DFT results

Ba$_{4}$SrAu$_{2}$O$_{8}$ [#139] was studied in DFT-PBEsol, where its E$_{form}$ equals -1.98 eV/atom.
Within DFT (r2SCAN), o-hafnium(IV) oxide [#29] is found to have an E$_{form}$ of -3.78 eV/atom. When HfO2 (phase not stated) is measured, the formation enthalpy is -271 kcal/mol (298 K).
Within DFT (r2SCAN), Zn$_{3}$InGa$_{2}$ [#12] is found to have an E$_{form}$ of 0.10 eV/atom.
Sr3MgI6Br2 [C2/m] was studied in r²SCAN+rVV10, where its E$_{form}$ equals -1.83 eV/atom.
GaB$_{6}$ [#164] was studied in DFT (r2SCAN), where its E$_{form}$ equals 0.33 eV/atom.
Within SCAN, LiTaO2 [P-6m2] (remark: doubtful: it includes the strain energy of another functional's geometry) is found to have an E$_{form}$ of -1.95 eV/atom.
yttrium hexaboride [#221] was studied in HSEsol, where its E$_{form}$ equals -0.43 eV/atom.
Within DFT-PBEsol, Co$_{2}$CuSn [#38] is found to have an E$_{form}$ of 0.05 eV/atom.
Within r²SCAN+rVV10, C9H11NO3S [P21/m] is found to have an E$_{form}$ of -0.26 eV/atom.
MnRhPtGa [#47] was studied in DFT (r2SCAN), where its E$_{form}$ equals -0.69 eV/atom.
AgPAsN [#24] was studied in DFT-PBEsol, where its E$_{form}$ equals 0.07 eV/atom.
Within DFT (LDA), NbBrCl [#156] (remark: doubtful: the cells may be in different spin or electronic states, so their differences needn't come from the stated change) is found to have an E$_{form}$ of -1.43 eV/atom.
Within DFT (LDA), Sn$_{3}$Pb$_{3}$Si$_{2}$ [#156] is found to have an E$_{form}$ of 0.23 eV/atom.
K2ZrF6 [C2/c] was studied in DFT (r2SCAN), where its E$_{form}$ equals -3.70 eV/atom.
Within DFT-PBEsol, Pd$_{7}$Ga [#225] is found to have an E$_{form}$ of -0.25 eV/atom.
Within DFT (r2SCAN), nickel(II) chromate [#63] is found to have an E$_{form}$ of -1.66 eV/atom.